According to r2SCAN, Mg5 N8 Ta3 [R-3m] has a minimum matching area A$_{min}$ on diamond(001) for a misfit tolerance of 2% of 184 Å² and an ε$_{misfit}$ (best simple match on diamond(001)) of 18.2 %.